InPS2 [P-6m2] | GGA-PBEsol | unit cell volume: 78.22 Å³ | number of formula units Z: 1 | volume per atom: 19.55 Å³
cubic Ra₂MgPuO₆ [Fm3̄m, No. 225] | r²SCAN+U | volume of the unit cell: 606.8 Å³ | number of atoms in the cell: 40
orthorhombic Zr₆Co₂Rh [Immm, No. 71] | r²SCAN | volume of the conventional unit cell (36 atoms): 686.2 Å³
triclinic IrSnTe₄ [P1̄, No. 2] | HSE | cell volume V: 167.7 Å³ | number of formula units Z: 1 | volume per atom: 27.95 Å³
orthorhombic K₂CuF₅ [Pnma, No. 62] | r²SCAN | unit-cell volume (Z = 4): 457.0 Å³
Mn3CoFe6Ni6 [I4mm] | MEAM (force field) | unit cell volume (32 atoms): 370.5 Å³
HfTiNbGa [Cmm2] | BEEF-vdW | volume of the unit cell: 144.9 Å³ | number of atoms in the cell: 8
orthorhombic Sc₂In₃AlN₆ [Cmmm, No. 65] | r²SCAN | cell volume V (Z = 2): 278.0 Å³
rhombohedral Mg₄Au₂Sn [R3̄m, No. 166] | r²SCAN+SOC | unit cell volume (hexagonal axes, 21 atoms): 434.3 Å³
orthorhombic Np₃Pt₂Ga₉ [Immm, No. 71] | r²SCAN | unit cell volume (Z = 2): 527.2 Å³
CsNa2BiBr6 [R3] | r²SCAN+rVV10 | volume of the conventional unit cell (hexagonal axes): 1023 Å³ | number of formula units Z: 3
orthorhombic Ge₂BiSb₃Se₈ [C222, No. 21] | PET-OMAD-S (machine-learned potential) | unit cell volume: 719.9 Å³ | number of formula units Z: 2
tetragonal SrFeRhP₂ [I4̄m2, No. 119] | HSE | unit-cell volume (10 atoms): 172.5 Å³
orthorhombic Cs₂AuBi [Cmcm, No. 63] | PET-OMat-S (machine-learned potential) | cell volume V (Z = 4): 743.4 Å³
Sc2MgZnGa2 [P-6m2] | r²SCAN | cell volume V: 110.4 Å³ | number of formula units Z: 1
tetragonal ThTiO₄ [I4₁/a, No. 88] | r²SCAN | unit cell volume: 314.2 Å³ | number of formula units Z: 4
orthorhombic TiNb₂Co₂NiSi₃ [Pnma, No. 62] | r²SCAN | unit-cell volume (Z = 4): 472.0 Å³
tetragonal ScMn₃Pd₁₂ [P4/mmm, No. 123] | MACE-MPA-0 (machine-learned potential) | volume of the conventional unit cell: 250.2 Å³ | number of atoms in the cell: 16
cubic MoGe [P2₁3, No. 198] | PET-OMat-S (machine-learned potential) | unit cell volume (Z = 4): 124.8 Å³
tetragonal SnGe₃ [P4̄m2, No. 115] | GFN1-xTB (tight binding) | unit cell volume (4 atoms): 104.3 Å³
trigonal SbSeBr (antimony selenobromide) [P3m1, No. 156] | SCAN+rVV10 | conventional cell volume: 89.52 Å³ | number of atoms in the cell: 3
monoclinic ScSBr [C2/m, No. 12] | MACE-MPA-0+D3(BJ) (machine-learned potential) | volume of the conventional unit cell: 335.8 Å³ | number of formula units Z: 4 | volume per atom: 27.98 Å³
C40 vanadium disilicide | rMS-RPBEl | conventional cell volume: 113.9 Å³ | number of formula units Z: 3 | volume per atom: 12.65 Å³
trigonal In₂AlP₃ [P3m1, No. 156] | MACE-MPA-0 (machine-learned potential) | cell volume: 294.6 Å³ | number of atoms in the cell: 12
Co4CdIn3 [P4/mmm] | HSE | volume of the unit cell: 116.7 Å³ | number of formula units Z: 1 | volume per atom: 14.59 Å³
MnMo4 [R-3m] | MS-PBEl (remark: not the ground state) | unit cell volume (hexagonal axes, Z = 3): 227.0 Å³ | volume per atom: 15.13 Å³
tetragonal V₇Pt [I4/mmm, No. 139] | r²SCAN+SOC | unit cell volume: 213.1 Å³ | number of formula units Z: 2
orthorhombic LaYO₃ (lanthanum yttrium oxide) [Imma, No. 74] | r²SCAN | unit-cell volume (Z = 4): 309.5 Å³ | volume per atom: 15.48 Å³
ZnSiSb2 [I-42d] | HISS | conventional cell volume (16 atoms): 433.9 Å³
rhombohedral Ge₃Sn₅ [R3m, No. 160] | GGA-PBEsol | unit-cell volume (hexagonal axes): 728.9 Å³ | number of formula units Z: 3
wurtzite ZnTe [P63mc] | optB86b-vdW | volume of the conventional unit cell (Z = 2): 115.1 Å³
cubic Ba₂ScZrO₆ [Fm3̄m, No. 225] | LDA | volume of the unit cell (Z = 4): 562.7 Å³